1. orthorhombic Ag9Au4Zn11 (space group Cmmm): DFT-r2SCAN silver 4d density of states at the Fermi energy per eV per silver atom 0.034, gold 5d density of states at the Fermi energy per eV per gold atom 0.055, zinc 3d density of states at the Fermi energy per eV per zinc atom 0.005
2. trigonal AgScP2Se6 (space group P-31c): r2SCAN+rVV10 lattice vibrational free energy at 50 K 33 meV/atom, lattice vibrational free energy at 100 K 27 meV/atom, lattice vibrational free energy at 200 K 4 meV/atom, lattice vibrational free energy at 298 K -29 meV/atom, lattice vibrational free energy at 600 K -173 meV/atom, lattice vibrational free energy at 1000 K -423 meV/atom
3. tetragonal YAuOSe (space group P4/nmm): revPBE0 calculated lowest direct band-gap energy E_dir 2.095 eV
4. rhombohedral Cu4Al3 (space group R3m), Zn substituting for Al (ZnAl) (site 3 of 3), with 4.76% zinc: DFT-PBEsol density of states within about 0.4 eV of the Fermi energy 0.297 states/eV per atom
5. rhombohedral Lu3MnFeSb3O14 (space group R-3m): DFT-r2SCAN (remark: not the ground state) density of states within about 0.4 eV of the Fermi energy 0.135 states/eV per atom, DOS spin polarization near EF -90.82 %, largest on-site spin moment 4.518 μ_B
6. monoclinic Nb2O5 (space group C2): DFT-r2SCAN powder SHG coefficient 8.93 pm/V, largest nonlinear optical coefficient d with fundamental and second harmonic polarised in the same direction 12.8 pm/V, Miller δ 0.062 pm/V
7. Ba2GeTe2Se2 (space group P21/m): r2SCAN + spin-orbit coupling (remark: The undoped crystal's own electrons and holes change the coefficient by 10 μV/K or more up to 10¹⁸ per cm³ at 900 K, and the second set's often at heavier doping and lower temperature too. Those values hang on the gap, and on giving electrons and holes the same relaxation time. r2SCAN usually makes a gap too narrow. HSE06 gives these bands a gap of 1.42 eV) undoped Seebeck coefficient along the best-conducting direction at 600 K 389 uV/K, undoped Seebeck coefficient along the best-conducting direction at 900 K -504 uV/K, intrinsic S at T = 600 K along the principal axis with the second-largest σ -637 uV/K, intrinsic S at T = 900 K along the principal axis with the second-largest σ 266 uV/K, intrinsic S at T = 600 K along the principal axis with the smallest σ 836 uV/K, intrinsic S at T = 900 K along the principal axis with the smallest σ 527 uV/K
8. monoclinic SrPu4O12 (space group C2/m): DFT-r2SCAN V/N 17 Å^3/atom
9. Nd2O3(01-11) with a tetragonal HfO2(001) overlayer: r2SCAN+rVV10 with HSE06 band edges (remark: 4f levels left out) VBM of HfO2 relative to Nd2O3 -1.02 eV, CBM of HfO2 relative to Nd2O3 0.02 eV
10. rhombohedral YScAl2O6 (space group R-3): DFT-PBEsol V/N 12 Å^3/atom
11. Ca2TiNbN4 (space group P2/m): DFT-r2SCAN maximum ρλ over the transport axes 19.0 ×10⁻¹⁶ Ω m²
12. monoclinic Co2Ni4Pd3 (space group C2/m): DFT-r2SCAN elastic constant C46 8.3 GPa